Calculated properties

r²SCAN with HSE06 band edges gives a gallium vacancy (VGa) in AGGS in I-4 (in the growth that favours it most) (remark: further charges may be stable) a defect formation enthalpy with the Fermi energy at midgap of 2.12 eV.
r²SCAN with HSE06 band edges predicts that tin replacing bismuth (SnBi) in bismuth tantalate in Pnna (in the growth that favours it most) (remark: further charges may be stable) has a defect formation enthalpy with the Fermi energy at midgap of 1.05 eV.
r²SCAN with HSE06 band edges predicts that N on O's site in CaGeO3 in P-1 (site 2i at 0.2 0.98 0.38, in the growth that favours it most) (remark: further charges may be stable) has a defect formation enthalpy with the Fermi energy at midgap of 2.45 eV.
r²SCAN+rVV10 with HSE06 band edges predicts that a barium antisite on the silver site (BaAg) in BaAgTeF in P4/nmm (in the growth that favours it most) has a defect formation enthalpy with the Fermi energy at midgap of 3.34 eV.